Within r2SCAN+rVV10 shifted to the HSE06 gap, C$_{15}$H$_{20}$N$_{2}$O$_{2}$ (C2) is found to have an onset of direct absorption at 1 per μm of 4.15 eV, a calculated onset above band gap of 0.02 eV, an onset of direct absorption at 10 per μm of 4.35 eV, a direct absorption at 589 nm of 0.00 per μm and an efficiency of an ideal solar cell 0.5 μm thick by direct absorption of 0.0 %.
Within r2SCAN, Fe7Ga (I4/mmm) is found to have a lowest optical phonon at the zone centre (negative if imaginary) of 148.1 cm⁻¹.
Na$_{3}$Mg$_{2}$NpS$_{6}$ (C2/m) was studied in r2SCAN, where its electrons per atom (filled shells, Np 6d) equals 2.6, its electrons per atom (filled shells, Np 5f) equals 3.9, its band centre from the valence band top (filled shells, Np 5f) equals -0.97 eV, its electrons per atom (filled shells, S 3p) equals 5.0 and its band centre from the valence band top (filled shells, S 3p) equals -1.90 eV.
Within r2SCAN with spin–orbit coupling, ZnAl$_{2}$Te$_{3}$Se (P1) is found to have a undoped Seebeck coefficient with scattering by density of states (900 K) of -974 μV/K.
Rh2PdPt (P4mm) was studied in r2SCAN, where its reflectance (450 nm) equals 76 %, its reflectance (550 nm) equals 79 %, its reflectance (633 nm) equals 80 % and its reflectance (650 nm) equals 80 %.
Within r2SCAN with HSE06 band edges, an oxygen vacancy defect (Vac$_{\mathrm{O}}$) in Zr$_{3}$O$_{3}$N$_{2}$ (Cmcm) (8f (0, 0.04, 0.12), growth conditions giving the lowest defect formation energy) (remark: further charges may be stable) is found to have a formation energy with Fermi level at valence band top (charge +2) of -2.82 eV and a formation energy with Fermi level at valence band top (charge 0) of 2.34 eV.
Within r2SCAN with spin–orbit coupling, electrons in Sn$_{5}$O$_{2}$(PO$_{4}$)$_{2}$ (P$\bar{1}$) is found to have a Seebeck coefficient at 900 K (doping 1e+18 per cm³) of -638 μV/K, a Seebeck coefficient at 900 K (doping 1e+19 per cm³) of -440 μV/K, a Seebeck coefficient at 900 K (doping 1e+20 per cm³) of -247 μV/K and a Seebeck coefficient at 900 K (doping 1e+21 per cm³) of -88 μV/K.
Within r2SCAN, Ca$_{2}$RhSn$_{6}$ (Amm2) is found to have a reflectance (450 nm) of 50 %, a reflectance (550 nm) of 55 %, a reflectance (633 nm) of 57 % and a reflectance (650 nm) of 58 %.